Computed values

Formula & Symmetry & Theory & Result \\
\hline
InSbTe3 & R3m & rVV10 & cell volume V (hexagonal axes) 500.0 Å³; number of atoms in the cell 15 \\
Na2YScTe4 & P2/m & PBEsol+D3(BJ)-ATM & cell volume V 222.7 Å³; number of formula units Z 1 \\
Mg3Zn5Te8 & Pm & r²SCAN & cell volume V (16 atoms) 486.9 Å³; volume per atom 30.43 Å³ \\
HfTaGa & Ima2 & HSE & cell volume V 217.4 Å³; number of atoms in the cell 12 \\